olivine-type Mg2SiS4 (Pnma) by r2SCAN shifted to the HSE06 gap -> refractive index at 589 nm (along a) 2.22, refractive index at 589 nm (along b) 2.22, refractive index at 589 nm (along c) 2.29
NaSrBiSe3 (No. 11) by r2SCAN+rVV10 shifted to the HSE06 gap -> refractive index at 589 nm (at 34° from a) 3.01, refractive index at 589 nm (at 34° from c) 3.06, refractive index at 589 nm (along b) 3.28
ordered Hg0.25Zn0.75Se (No. 31) by r2SCAN+rVV10 shifted to the HSE06 gap -> refractive index at 589 nm (along a) 2.85, refractive index at 589 nm (along b) 2.83, refractive index at 589 nm (along c) 2.91
Li2BaGeTeSe3 (Cm) by r2SCAN+rVV10 shifted to the HSE06 gap -> refractive index at 589 nm (at 11° from a) 2.54, refractive index at 589 nm (along b) 2.55, refractive index at 589 nm (at 50° from c) 2.64
2H-CuInO2 (P63/mmc) by r2SCAN shifted to the HSE06 gap -> refractive index at 589 nm (across c) 2.21, refractive index at 589 nm (along c) 2.01
Cs2AgPmI6 (No. 164) by r2SCAN+rVV10 shifted to the HSE06 gap -> refractive index at 589 nm (across c) 2.12, refractive index at 589 nm (along c) 2.10
AgNiCl4 (No. 10) by r2SCAN+U+rVV10 shifted to the HSE06 gap -> refractive index at 589 nm (at 24° from a) 1.26, refractive index at 589 nm (at 48° from c) 1.56, refractive index at 589 nm (along b) 2.22
Tl2SrF8 (No. 12) by r2SCAN shifted to the HSE06 gap -> refractive index at 589 nm (at 34° from c) 1.67, refractive index at 589 nm (at 22° from a) 1.72, refractive index at 589 nm (along b) 1.72